Calculated properties

PET-OMat-S+D3(BJ) (machine-learned potential) gives PbHgSe2 in Cm, monoclinic (at 4 GPa) a lowest ω_opt(Γ) (< 0 if imaginary) of 23.50 cm-1.
When Tm2S3O12 (phase not stated) is measured, the density is 3.906 g/cm³ (296 K, sample not very pure, pycnometry). HSE06 gives Tm2S3O12 in Pbcn, orthorhombic a density of 3.87 g cm⁻³ and a formation energy with respect to competing phases of -285 meV/atom.
r2SCAN gives AlNi2Mg2 in Immm, orthorhombic a modulus of rigidity (G) of 43.9 GPa, a Young's modulus of elasticity of 114 GPa, a Poisson ratio of 0.30, a density of 4.24 g cm⁻³, a bulk modulus of elasticity of 90.7 GPa and a universal elastic anisotropy index of 0.50.
r2SCAN gives Au3Ca4 in R-3m, rhombohedral an unscreened free-electron (Drude) plasma energy of 3.51 eV, a smallest eigenvalue of the unscreened plasma frequency tensor of 3.36 eV, an energy of the lowest plasmon mode of 10.47 eV, a localized surface plasmon resonance quality factor −ε1/ε2 at 633 nm of 1.9, a percentage of solar radiation absorbed by an opaque slab of 31 % and a visible transmittance T_vis at a film thickness of 10 nm of 60 %.
r2SCAN gives Zn2Ru4FeGe in P4/mmm, tetragonal an unscreened plasma frequency of 3.71 eV, a Fermi velocity vF (rms) of 2.72 ×10⁵ m/s, a resistivity–mean free path product (ρλ) of 11.2 ×10⁻¹⁶ Ω m², a lowest plasma frequency ωp of 3.35 eV, a largest principal plasma frequency of 3.88 eV and a ρλ product along the best axis of 10.5 ×10⁻¹⁶ Ω m².
r2SCAN gives the dilute point defect O_N in Cr6CN2 in P-31m, trigonal (remark: with a chemical potential of -1.72 eV for the replaced atom) an enthalpy of dissolution of the solute from its elemental form of -2.91 eV.
RPA@r2SCAN gives InAuHf2 in I4/mmm, tetragonal an enthalpy of formation of -0.3 eV per atom.
SevenNet-0 (machine-learned potential) predicts that K3OI in Pm-3m, cubic has a lowest ω_opt(Γ) (< 0 if imaginary) of 64.11 cm-1.
LDA gives Hf3GeSn2 in P3m1 an atomic volume of 23 Å³ per atom.
r2SCAN+rVV10 predicts that In3GaO6 in R3 has a density of 7.19 g cm⁻³, a formation energy with respect to competing phases of 37 meV/atom and a cohesive energy (E_coh) of 4.74 eV per atom.
r2SCAN+rVV10 gives a BaPdS2 (110)/RbSmO2 (0001) stack a W_sep of 0.31 J m⁻², a shortest film–substrate distance of 3.10 Å and a potential step due to the interface dipole of 1.33 eV.
PBEsol gives NbTiLu2Ge2 in P-4m2, tetragonal an average DOS within approximately ±0.2 eV of the Fermi level of 0.822 states/eV per atom.